DFT results

compound  symmetry  theory  result
Tl5GeS4  C2/m  vdW-DF3-opt2  volume of the unit cell (40 atoms) 1201 Å³
B7PSb6  #119  PBEsol  volume of the unit cell (Z = 2) 470.8 Å³
PdHfS2  P3m1  r2SCAN+rVV10  unit-cell volume 76.00 Å³; number of atoms in the cell 4
magnesium silicon arsenide  #21  r2SCAN  cell volume (Z = 10) 933.6 Å³
RaAs2O6  P-31m  PET-MAD-S 1.6 (machine-learned potential)  cell volume V 126.1 Å³; number of atoms in the cell 9
SrTe3  #113  GAM  cell volume 297.4 Å³; number of atoms in the cell 8
lithium thioantimonite  #33  r2SCAN  unit cell volume (Z = 4) 551.3 Å³
half-Heusler PdGdSb  -  HSE06  unit-cell volume (12 atoms) 289.4 Å³
HgSbS2  R-3m  PBE  unit cell volume (hexagonal axes) 286.7 Å³; number of formula units Z 3
In2Sc3N5  #71  MACE-MPA-0 (machine-learned potential)  unit-cell volume 241.6 Å³; number of formula units Z 2
TbSmK2O4  #10  r2SCAN  cell volume (8 atoms) 133.2 Å³; volume per atom 16.65 Å³
Fe2Ge  Pbcm  r2SCAN  volume of the conventional unit cell 152.2 Å³; number of formula units Z 4; volume per atom 12.68 Å³
Bi2ZrCu2  #164  PET-OMAD-S (machine-learned potential)  cell volume V (5 atoms) 113.0 Å³
InMg5  #189  PBEsol  unit cell volume 134.0 Å³; number of formula units Z 1
SnTi3  #139  r2SCAN  conventional cell volume (Z = 2) 143.6 Å³
ScSbS3  #160  vdW-DF-cx  volume of the unit cell (hexagonal axes, Z = 3) 333.2 Å³